{"formula": "Fe5CrTi6", "sg": "Immm, no. 71", "xc": "r²SCAN", "electrons per atom (filled shells, Ti 3d)": 2.9, "band centre from the Fermi level (filled shells, Ti 3d) [eV]": -1.96, "electrons per atom (filled shells, Cr 3d)": 5.1, "band centre from the Fermi level (filled shells, Cr 3d) [eV]": -2.05, "electrons per atom (filled shells, Fe 3d)": 6.9, "band centre from the Fermi level (filled shells, Fe 3d) [eV]": -2.01}
{"formula": "Zr2UF12", "sg": "C2/m, no. 12", "xc": "r2SCAN+U", "electrons per atom (filled shells, F 2p)": 5.5, "band centre from the valence band top (filled shells, F 2p) [eV]": -4.37}
{"formula": "ZnCd2Se3", "sg": "Imm2, no. 44", "xc": "r2SCAN+rVV10", "electrons per atom (filled shells, Cd 4d)": 10, "band centre from the valence band top (filled shells, Cd 4d) [eV]": -7.95, "electrons per atom (filled shells, Zn 3d)": 10, "band centre from the valence band top (filled shells, Zn 3d) [eV]": -6.33, "electrons per atom (filled shells, Se 4p)": 5.2, "band centre from the valence band top (filled shells, Se 4p) [eV]": -2.21}
{"formula": "Sr2MgAu4Ge3", "sg": "P-4m2", "xc": "r²SCAN", "electrons per atom (filled shells, Au 5d)": 9.7, "band centre from the Fermi level (filled shells, Au 5d) [eV]": -5.08, "electrons per atom (filled shells, Ge 4s)": 1.7, "band centre from the Fermi level (filled shells, Ge 4s) [eV]": -8.61, "electrons per atom (filled shells, Ge 4p)": 3.5, "band centre from the Fermi level (filled shells, Ge 4p) [eV]": -3.08}
{"formula": "C13H14AgBF4N2S2", "sg": "P-1", "xc": "r2SCAN+rVV10", "electrons per atom (filled shells, F 2p)": 5.6, "band centre from the valence band top (filled shells, F 2p) [eV]": -4.41}
{"formula": "Cr2BaRb2O8", "sg": "R-3m, no. 166", "xc": "r²SCAN", "electrons per atom (filled shells, Rb 4p)": 6.0, "band centre from the valence band top (filled shells, Rb 4p) [eV]": -8.08, "electrons per atom (filled shells, Ba 5p)": 5.9, "band centre from the valence band top (filled shells, Ba 5p) [eV]": -9.95, "electrons per atom (filled shells, Cr 3d)": 3.9, "band centre from the valence band top (filled shells, Cr 3d) [eV]": -3.24}
{"formula": "FeNa2H2F8", "sg": "C2/m, no. 12", "xc": "r2SCAN+U", "electrons per atom (filled shells, Fe 3d)": 5.4, "band centre from the valence band top (filled shells, Fe 3d) [eV]": -5.64, "electrons per atom (filled shells, H 1s)": 0.3, "band centre from the valence band top (filled shells, H 1s) [eV]": -5.79, "electrons per atom (filled shells, F 2p)": 5.6, "band centre from the valence band top (filled shells, F 2p) [eV]": -2.34}
{"formula": "LaCeO2Te", "sg": "I4mm", "xc": "r²SCAN", "electrons per atom (filled shells, La 5d)": 1.4, "band centre from the valence band top (filled shells, La 5d) [eV]": -4.64, "electrons per atom (filled shells, La 4f)": 0.2, "band centre from the valence band top (filled shells, La 4f) [eV]": -3.88, "electrons per atom (filled shells, Ce 5d)": 1.3, "band centre from the valence band top (filled shells, Ce 5d) [eV]": -4.67}